Computed values

tetragonal TlCeCu2F8 [I422] by r²SCAN+U → magnetic moment 1.00 μB per formula unit
monoclinic NiZnO2 [Cm] by PBEsol (remark: not the ground state) → magnetic moment 0.00 μB per formula unit
Mg2IrH4 [C2/m] by r2SCAN → magnetic moment 0.00 μB per formula unit
CrB-type ZrCu by r2SCAN → magnetic moment 0.00 μB per formula unit
cubic TiMn [Pm-3m] by r2SCAN (remark: the magnetic order is undecided) → magnetic moment 0.9 μB per formula unit
FeGa2Ge [Cmc21] by r2SCAN (remark: the magnetic order is undecided) → magnetic moment 0.00 μB per formula unit
trigonal RbNiBiF6 [P3] by PBEsol0 (remark: another spin order may be lower) → magnetic moment 2.00 μB per formula unit
tetragonal ZrNbAl6 [P4/mmm] by r2SCAN → magnetic moment 0.00 μB per formula unit